DD-r2SCANH run on AlSc3O6 in Cmc21, No. 36, substitutional Cl impurity at the O site (Cl_O) (site 2 of 4), on 1 of 24 sublattice sites finished: calculated widest gap in the density of states around E_F = 5.687 eV, calculated gap between the highest occupied and lowest unoccupied levels = 0.816 eV, net spin magnetic moment per cell = 1 μB, maximum site-projected spin moment = 0.190 μB
r2SCAN+D4 run on Cd5B3O9F in Cm, No. 8, neutral Cd-site vacancy (V_Cd) (next to 2 F and 4 O), 36 atoms per supercell finished: calculated widest gap in the density of states around E_F = 2.422 eV, calculated gap between the highest occupied and lowest unoccupied levels = 0.000 eV